We ran SevenNet-l3i5 (machine-learned potential) on B2NP in R3m (biaxial ε∥ = +0.75%, (0001) plane) and found that its wavenumber of the lowest-lying optical phonon at the Brillouin zone centre (negative if imaginary) is 178.6 cm-1. When niobium(II) oxide (NbO) in Pm-3m is calculated with DFT (r2SCAN), the unsigned quadrupole coupling constant (QCC) of O is 0.999 MHz and the highest nuclear quadrupole resonance frequency of oxygen is 0.300 MHz. When CeW2Si2C in P4/mmm is calculated with DFT (r2SCAN), the 5d-projected local density of states at the Fermi level per eV per cerium atom is 0.26, the 4f-projected local density of states at the Fermi level per eV per cerium atom is 0.91, the 5d-projected local density of states at the Fermi level per eV per tungsten atom is 0.44, the 3p-projected local density of states at the Fermi level per eV per silicon atom is 0.12 and the 2p-projected local density of states at the Fermi level per eV per carbon atom is 0.11. We ran r2SCAN shifted to the HSE06 gap on NaLi3MnH6 in R-3m and found that its ordinary refractive index at 589 nm is 1.84 and its refractive index n in the crystallographic c direction at λ = 589 nm is 1.85. When Y4TeS2 in R-3m is calculated with r2SCAN+rVV10, the magnetization is 0.015 T and the spin polarization ratio at the Fermi level is 50 %. When MgCuSn2As4 in I-4 is calculated with r2SCAN+rVV10, the unsigned quadrupole coupling constant (QCC) of Cu is 3.59 MHz, the highest nuclear quadrupole resonance frequency of copper is 1.80 MHz, the Vzz(As) is -18.2 ×10²¹ V/m², the asymmetry parameter η of the As EFG tensor is 0.57, the unsigned quadrupole coupling constant (QCC) of As is 137 MHz and the highest nuclear quadrupole resonance frequency of arsenic is 72.1 MHz. We ran hybrid DFT (HSE06) on LiEuF3 in Pm-3m and found that its calculated energy gap is 3.53 eV. When K2TlPu3O12 in R-3m is calculated with DFT (r2SCAN), the valence-band hole effective mass within the ab plane is 5.2 mₑ and the hole mass parallel to the c-axis is 2.1 mₑ.